Simulation summary

Task: estimate the HSE06 with spin–orbit coupling result for hole transport in cubic InGa7Sb8 (F-43m).
Answer: maximum PF/τ at 300 K 4.2 ×10¹⁰ W/(m K² s), maximum PF/τ at 600 K 14 ×10¹⁰ W/(m K² s) and maximum PF/τ at 900 K 28 ×10¹⁰ W/(m K² s)

Task: estimate the r²SCAN with spin–orbit coupling result for electrons in PbSb2Te4 (R-3m) (remark: The undoped crystal's own electrons and holes change the coefficient by 10 μV/K or more up to 10¹⁸ per cm³ at 300 K, up to 10¹⁹ at 600 K and up to 10²⁰ at 900 K, and the second set's often at heavier doping and lower temperature too. Those values, of which some even have their sign reversed, hang on the gap, and on giving electrons and holes the same relaxation time. r2SCAN usually makes a gap too narrow. HSE06 gives these bands a gap of 0.12 eV).
Answer: maximum PF/τ at 300 K with a Seebeck coefficient of at least 100 μV/K in magnitude 2.2 ×10¹⁰ W/(m K² s)

Q: What does r²SCAN with spin–orbit coupling give for hole transport in triclinic Zn2(HPO3)2·5H2O (P-1) (remark: The holes are so heavy that they may hop rather than move in bands, which the calculation assumes)?
A: The maximum PF/τ at 300 K is 3.1 ×10¹⁰ W/(m K² s), the maximum PF/τ at 600 K is 3.3 ×10¹⁰ W/(m K² s) and the maximum PF/τ at 900 K is 3.2 ×10¹⁰ W/(m K² s).

Q: What does HSE06 with spin–orbit coupling give for electrons in Bi2MgPtO6 (P21/c)?
A: The maximum PF/τ at 300 K is 11 ×10¹⁰ W/(m K² s), the maximum PF/τ at 600 K is 31 ×10¹⁰ W/(m K² s) and the maximum PF/τ at 900 K is 47 ×10¹⁰ W/(m K² s).

Task: estimate the r²SCAN with spin–orbit coupling result for conduction electrons in rhombohedral Bi3InSe6 (R3m) (remark: The undoped crystal's own electrons and holes change the coefficient by 10 μV/K or more up to 10¹⁹ per cm³ at 600 K and up to 10¹⁹ at 900 K, and the second set's often at heavier doping and lower temperature too. Those values hang on the gap, and on giving electrons and holes the same relaxation time. r2SCAN usually makes a gap too narrow. HSE06 gives these bands a gap of 0.29 eV).
Answer: maximum PF/τ at 300 K 2.0 ×10¹⁰ W/(m K² s), maximum PF/τ at 600 K 7.6 ×10¹⁰ W/(m K² s) and maximum PF/τ at 900 K 17 ×10¹⁰ W/(m K² s)

Q: What does HSE06 with spin–orbit coupling give for conduction electrons in itsiite (Ba2CaSi4B2O14)?
A: The maximum PF/τ at 300 K is 3.0 ×10¹⁰ W/(m K² s), the maximum PF/τ at 600 K is 8.2 ×10¹⁰ W/(m K² s) and the maximum PF/τ at 900 K is 14 ×10¹⁰ W/(m K² s).

Task: estimate the r²SCAN with spin–orbit coupling result for hole transport in tetragonal Ag2MgSiS4 (I-42m).
Answer: maximum PF/τ at 300 K 13 ×10¹⁰ W/(m K² s), maximum PF/τ at 600 K 32 ×10¹⁰ W/(m K² s) and maximum PF/τ at 900 K 41 ×10¹⁰ W/(m K² s)

Task: estimate the HSE06 with spin–orbit coupling result for holes in Zn2OS (I-42d).
Answer: maximum PF/τ at 300 K with a Seebeck coefficient of at least 100 μV/K in magnitude 9.0 ×10¹⁰ W/(m K² s)